Calculations on Ba₂PbYbO₆ (P1̄, no. 2) with r2SCAN yield a density of states effective mass for electrons of 2.7 m0, a conduction-band effective DOS at 300 K of 1.1e+20 per cm³, an energy offset of the next same-spin conduction band of 0.16 eV, a hole eff. mass of 3.1 m0, a DOS effective mass m*_DOS (holes) of 3.5 m0 and an effective density of states for holes at T = 300 K of 1.6e+20 per cm³.